Computed values

When Ag8Zn4Ga (C2/m) is calculated with DFT (r2SCAN), the mean net atomic charge of Ag from Bader analysis is -0.16 e, the mean net atomic charge of Zn from Bader analysis is 0.29 e and the mean net atomic charge of Ga from Bader analysis is 0.13 e.
When Mg30CoHfO32 (P4/mmm) is calculated with r²SCAN+U, the mean net atomic charge of Mg from Bader analysis is 1.74 e, the mean net atomic charge of Co from Bader analysis is 0.68 e, the mean net atomic charge of Hf from Bader analysis is 2.08 e and the mean net atomic charge of O from Bader analysis is -1.72 e.
We ran DFT (r2SCAN) on CoPt2Zn8 (Immm) and found that its mean net atomic charge of Co from Bader analysis is -0.11 e, its mean net atomic charge of Pt from Bader analysis is -1.15 e and its mean net atomic charge of Zn from Bader analysis is 0.30 e.
We ran DFT (r2SCAN) on 6H-perovskite Ba₃ZrIr₂O₉ and found that its mean net atomic charge of Ba from Bader analysis is 1.61 e, its mean net atomic charge of Zr from Bader analysis is 2.60 e, its mean net atomic charge of Ir from Bader analysis is 1.69 e and its mean net atomic charge of O from Bader analysis is -1.20 e.
We ran r²SCAN+rVV10 on C₁₁H₁₂O₅S (#2) and found that its mean net atomic charge of C from Bader analysis is 0.19 e, its mean net atomic charge of H from Bader analysis is 0.14 e, its mean net atomic charge of O from Bader analysis is -1.29 e and its mean net atomic charge of S from Bader analysis is 2.63 e.
When KFe₃Cl₁₂ (#161) is calculated with r²SCAN+U+rVV10, the mean net atomic charge of K from Bader analysis is 0.87 e, the mean net atomic charge of Fe from Bader analysis is 1.59 e and the mean net atomic charge of Cl from Bader analysis is -0.47 e.
We ran r²SCAN+rVV10 on Cs₃RuBr₇ (#127) and found that its mean net atomic charge of Cs from Bader analysis is 0.86 e, its mean net atomic charge of Ru from Bader analysis is 1.12 e and its mean net atomic charge of Br from Bader analysis is -0.53 e.
We ran DFT (r2SCAN) on MgCo₄Ge₆ (#121) and found that its mean net atomic charge of Mg from Bader analysis is 1.63 e, its mean net atomic charge of Co from Bader analysis is -0.43 e and its mean net atomic charge of Ge from Bader analysis is 0.01 e.
We ran DFT (r2SCAN) on FePd₆Cu (#123) and found that its mean net atomic charge of Fe from Bader analysis is 0.87 e, its mean net atomic charge of Pd from Bader analysis is -0.19 e and its mean net atomic charge of Cu from Bader analysis is 0.28 e.
We ran DFT (r2SCAN) on Ba₂IF₃ (#164) and found that its mean net atomic charge of Ba from Bader analysis is 1.66 e, its mean net atomic charge of I from Bader analysis is -0.77 e and its mean net atomic charge of F from Bader analysis is -0.85 e.
When Pd₃SnSb (#8) is calculated with DFT (r2SCAN), the mean net atomic charge of Pd from Bader analysis is -0.39 e, the mean net atomic charge of Sn from Bader analysis is 0.76 e and the mean net atomic charge of Sb from Bader analysis is 0.41 e.
We ran DFT (r2SCAN) on TiCoIrAl (#216) and found that its mean net atomic charge of Ti from Bader analysis is 1.51 e, its mean net atomic charge of Co from Bader analysis is -0.61 e, its mean net atomic charge of Ir from Bader analysis is -2.88 e and its mean net atomic charge of Al from Bader analysis is 1.99 e.
When MnV₃(PO₄)₆ (#1) is calculated with r²SCAN+U, the mean net atomic charge of Mn from Bader analysis is 2.17 e, the mean net atomic charge of V from Bader analysis is 2.47 e, the mean net atomic charge of P from Bader analysis is 3.91 e and the mean net atomic charge of O from Bader analysis is -1.38 e.
We ran DFT (r2SCAN) on Zr₅Fe₂ (#15) and found that its mean net atomic charge of Zr from Bader analysis is 0.90 e and its mean net atomic charge of Fe from Bader analysis is -2.25 e.
When La₃Rh₃Ga₈ (#12) is calculated with DFT (r2SCAN), the mean net atomic charge of La from Bader analysis is 1.43 e, the mean net atomic charge of Rh from Bader analysis is -1.03 e and the mean net atomic charge of Ga from Bader analysis is -0.15 e.
When Sr₃Zn₂Al₉ (#71) is calculated with DFT (r2SCAN), the mean net atomic charge of Sr from Bader analysis is 1.25 e, the mean net atomic charge of Zn from Bader analysis is -0.75 e and the mean net atomic charge of Al from Bader analysis is -0.25 e.
We ran DFT (r2SCAN) on BaIrAsF (#129) and found that its mean net atomic charge of Ba from Bader analysis is 1.52 e, its mean net atomic charge of Ir from Bader analysis is -0.45 e, its mean net atomic charge of As from Bader analysis is -0.22 e and its mean net atomic charge of F from Bader analysis is -0.85 e.
We ran DFT (r2SCAN) on LaAu3Ge2 (C2/m) and found that its mean net atomic charge of La from Bader analysis is 1.68 e, its mean net atomic charge of Au from Bader analysis is -0.64 e and its mean net atomic charge of Ge from Bader analysis is 0.12 e.
When Hf₃PdPt₂Zn₂Al (#38) is calculated with DFT (r2SCAN), the mean net atomic charge of Hf from Bader analysis is 1.78 e, the mean net atomic charge of Pd from Bader analysis is -1.88 e, the mean net atomic charge of Pt from Bader analysis is -2.42 e, the mean net atomic charge of Zn from Bader analysis is -0.09 e and the mean net atomic charge of Al from Bader analysis is 1.57 e.
When NaCrSnSe₄ (#6) is calculated with r²SCAN+rVV10, the mean net atomic charge of Na from Bader analysis is 0.87 e, the mean net atomic charge of Cr from Bader analysis is 1.28 e, the mean net atomic charge of Sn from Bader analysis is 1.40 e and the mean net atomic charge of Se from Bader analysis is -0.89 e.
We ran DFT (r2SCAN) on Nb₁₂Al₃Sn (#47) and found that its mean net atomic charge of Nb from Bader analysis is 0.13 e, its mean net atomic charge of Al from Bader analysis is -0.15 e and its mean net atomic charge of Sn from Bader analysis is -1.06 e.
We ran DFT (r2SCAN) on Ta₅Cr₄Al (#123) and found that its mean net atomic charge of Ta from Bader analysis is 0.24 e, its mean net atomic charge of Cr from Bader analysis is -0.29 e and its mean net atomic charge of Al from Bader analysis is -0.01 e.
When Mg₇Bi (#225) is calculated with DFT (r2SCAN), the mean net atomic charge of Bi from Bader analysis is -2.60 e.
We ran DFT (r2SCAN) on Ag3Zn3In (P63/m) and found that its mean net atomic charge of Ag from Bader analysis is -0.26 e, its mean net atomic charge of Zn from Bader analysis is 0.15 e and its mean net atomic charge of In from Bader analysis is 0.35 e.
When C₁₄H₁₄MoO₆ (#2) is calculated with r²SCAN+rVV10, the mean net atomic charge of Mo from Bader analysis is 1.43 e, the mean net atomic charge of H from Bader analysis is 0.09 e, the mean net atomic charge of C from Bader analysis is 0.32 e and the mean net atomic charge of O from Bader analysis is -1.20 e.
When KYCdTe₃ (#63) is calculated with r²SCAN+rVV10, the mean net atomic charge of K from Bader analysis is 0.82 e, the mean net atomic charge of Y from Bader analysis is 1.88 e, the mean net atomic charge of Cd from Bader analysis is 0.45 e and the mean net atomic charge of Te from Bader analysis is -1.05 e.
We ran DFT (r2SCAN) on CaHf₄S₈ (#166) and found that its mean net atomic charge of Ca from Bader analysis is 1.53 e, its mean net atomic charge of Hf from Bader analysis is 2.12 e and its mean net atomic charge of S from Bader analysis is -1.25 e.
When VNiRh₆ (#139) is calculated with DFT (r2SCAN), the mean net atomic charge of V from Bader analysis is 1.29 e, the mean net atomic charge of Ni from Bader analysis is -0.08 e and the mean net atomic charge of Rh from Bader analysis is -0.20 e.
When RbPd2O3 (R-3m) is calculated with DFT (r2SCAN), the mean net atomic charge of Rb from Bader analysis is 0.87 e, the mean net atomic charge of Pd from Bader analysis is 0.97 e and the mean net atomic charge of O from Bader analysis is -0.94 e.
When BaPdCu₂Ga₄ (#166) is calculated with DFT (r2SCAN), the mean net atomic charge of Ba from Bader analysis is 1.20 e, the mean net atomic charge of Pd from Bader analysis is -0.64 e, the mean net atomic charge of Cu from Bader analysis is -0.26 e and the mean net atomic charge of Ga from Bader analysis is -0.01 e.
We ran DFT (r2SCAN) on SrGa3 (P63/mmc) and found that its mean net atomic charge of Sr from Bader analysis is 1.35 e and its mean net atomic charge of Ga from Bader analysis is -0.45 e.
We ran DFT (r2SCAN) on Sr₂Ag₂Ge (#15) and found that its mean net atomic charge of Sr from Bader analysis is 1.33 e, its mean net atomic charge of Ag from Bader analysis is -0.73 e and its mean net atomic charge of Ge from Bader analysis is -1.19 e.